First-principles data

monoclinic Ba$_3$La$_2$Sb$_4$ [P2$_1$/c, #14]
functional: r2SCAN+rVV10
enthalpy of formation: -1.40 eV/atom

defect chalcopyrite cadmium thiogallate
functional: MS2
enthalpy of formation: -0.73 eV/atom

orthorhombic Ru$_3$Zn$_2$Si [Cmmm, #65]
functional: MS0
enthalpy of formation: -0.16 eV/atom

monoclinic La$_4$NiSn [P2$_1$/m, #11]
functional: r²SCAN
enthalpy of formation: -0.44 eV/atom

Au2SbTe2 [P-3m1]
functional: r2SCAN+rVV10
enthalpy of formation: 0.01 eV/atom

hexagonal Ni$_2$Pt$_2$As$_5$ [P$\bar{6}$m2, #187]
functional: r²SCAN
enthalpy of formation: -0.28 eV/atom

Y2Ru [I4/mcm]
functional: r²SCAN
enthalpy of formation: -0.30 eV/atom

cubic Mn$_{24}$Al$_5$ [I$\bar{4}$3m, #217]
functional: r²SCAN
enthalpy of formation: -0.05 eV/atom

triclinic sodium peroxodisulfate (Na$_2$S$_2$O$_8$) [P$\bar{1}$, #2]
functional: r²SCAN
enthalpy of formation: -1.53 eV/atom

monoclinic Pb$_3$BiAuSeS$_4$ [Cm, #8]
functional: rev-vdW-DF2
enthalpy of formation: -0.42 eV/atom

tetragonal HfZrN$_2$O [I4mm, #107]
functional: LDA
remark: doubtful: it includes the strain energy of another functional's geometry
enthalpy of formation: -2.45 eV/atom

triclinic SrV$_4$O$_{10}$ [P$\bar{1}$, #2]
functional: r2SCAN+U
enthalpy of formation: -2.61 eV/atom